Simulation summary

1. Sn7Ir3 [#229]: PBEsol+DMFT at 600 K with a fixed double counting magnetic ions' share of the states at the poorer edge of the gap by DMFT, taken as 0 if there is no gap or a wide band sets it 0.00 %, electronic heat capacity coefficient by DMFT 4.39 mJ/(mol K²)
2. Fe5Si2B [I4/mcm]: PBEsol+DMFT at 600 K with a fixed double counting magnetic ions' share of the states at the poorer edge of the gap by DMFT, taken as 0 if there is no gap or a wide band sets it 0.00 %, electronic heat capacity coefficient by DMFT 69.6 mJ/(mol K²)